First-principles data

DFT (PBEsol) gives Au3VTe4 (P-43m) (remark: without LO-TO splitting) a highest-frequency Γ mode without LO–TO splitting of 241 cm⁻¹.